{"formula": "AgBr₅CuK₂", "sg": "Cmc2₁", "xc": "r2SCAN+U+rVV10", "closest Cu–Br contact distance [Å]": 2.39, "closest Ag–Br contact distance [Å]": 2.74, "closest K–Br contact distance [Å]": 3.17}